Calculated properties

Compound; Space group; Theory; Result
CrHoB4; Pbam, No. 55; DFT-r2SCAN; "hull distance 0.0 meV/atom; density of states at the Fermi level 0.04 per eV per atom; unenhanced Sommerfeld coefficient γ 0.54 mJ/(mol K²); ρ_calc 7.42 g/cm^3; total moment (4f moments not included) 0.00 μB per formula unit"
BiZnTi; I4/mmm, No. 139; DFT-r2SCAN; "hull distance 19 meV/atom; atomisation energy per atom 3.02 eV per atom; density of states at the Fermi level 0.54 per eV per atom; unenhanced Sommerfeld coefficient γ 3.84 mJ/(mol K²); ρ_calc 8.73 g/cm^3; DFT+SOC formation energy -0.171 eV per atom"
PtPd2Rh2Fe4; C2/m, No. 12; DFT-r2SCAN; "hull distance 95 meV/atom; atomisation energy per atom 4.96 eV per atom; density of states at the Fermi level 0.59 per eV per atom; unenhanced Sommerfeld coefficient γ 12.51 mJ/(mol K²); ρ_calc 11.22 g/cm^3; DFT+SOC formation energy -0.134 eV per atom"
Al2RhNi; P4/mmm, No. 123; DFT-r2SCAN; "hull distance 24 meV/atom; atomisation energy per atom 5.22 eV per atom; density of states at the Fermi level 0.39 per eV per atom; unenhanced Sommerfeld coefficient γ 3.68 mJ/(mol K²); ρ_calc 7.15 g/cm^3"
Al2Pt9Ta; P4/mmm, No. 123; DFT-r2SCAN; "hull distance 0.0 meV/atom; atomisation energy per atom 6.28 eV per atom; density of states at the Fermi level 0.39 per eV per atom; unenhanced Sommerfeld coefficient γ 11.0 mJ/(mol K²); ρ_calc 18.3 g/cm^3; DFT+SOC formation energy -0.737 eV per atom"
TlFe2SnO6; P1; r2SCAN+U; "hull distance 125 meV/atom; density of states at the Fermi level 0.05 per eV per atom; unenhanced Sommerfeld coefficient γ 1.1 mJ/(mol K²); ρ_calc 7.46 g/cm^3; DFT+SOC formation energy -1.473 eV per atom"
Au2Cu5Mn; I4/mmm, No. 139; DFT-r2SCAN; "hull distance 88 meV/atom; atomisation energy per atom 3.72 eV per atom; density of states at the Fermi level 0.31 per eV per atom; unenhanced Sommerfeld coefficient γ 5.84 mJ/(mol K²); ρ_calc 11.81 g/cm^3; DFT+SOC formation energy -0.032 eV per atom"
Al7Hf6; R-3m, No. 166; DFT-r2SCAN; "hull distance 0.0 meV/atom; atomisation energy per atom 5.36 eV per atom; density of states at the Fermi level 0.39 per eV per atom; unenhanced Sommerfeld coefficient γ 11.8 mJ/(mol K²); ρ_calc 8.86 g/cm^3; DFT+SOC formation energy -0.490 eV per atom"